Formula, Symmetry, Case, Theory, Remark, E_surf [J/m²]
Cs4IrO5, No. 79, (1 0 1) facet, r2SCAN, perhaps lowered by a distortion, 0.24
Pd4Sb, No. 2, (1 1 3) facet, r2SCAN, -, 1.18
Bi2MgS4, No. 12, (0 0 1) facet, r2SCAN, -, 0.17
Ce6ScO12, R-3, (10-10) surface, r2SCAN, -, 1.03
AlCu3Ga4N4V12, No. 146, (3-2-12) facet, r2SCAN, -, 2.57
α-Ca2O4Si, No. 164, (10-10) facet, r2SCAN, -, 0.39
Cu2PrSn2, No. 139, (1 0 4) facet, r2SCAN+rVV10, -, 1.03
NaCaBi, P-62m, (10-11) surface, r2SCAN, -, 0.52
Co3FeN4, No. 215, (1 1 1) facet, r2SCAN, -, 1.34
Li4PbTe3, No. 166, (10-11) facet, r2SCAN+rVV10, -, 0.41
alpha-V2O5, Pmmn, "(100) surface, 7.1 Å film", r2SCAN, -, 0.52
Cu3Zn, No. 221, "(1 1 0) facet, a half layer of Cu termination above CuZn", r2SCAN, -, 1.68
Y3C2, R-3m, "(0001) surface, ending in Y over C", r2SCAN+rVV10, -, 0.65
In22NiS48Sc8Tc, No. 146, (0001) facet, r2SCAN, -, 0.27
S2Zr9, No. 14, (0 0 1) facet, PBEsol, perhaps lowered by a distortion, 1.60
DySbSc, No. 129, "(0 0 1) facet, Dy termination above Sb", r2SCAN+rVV10, -, 1.02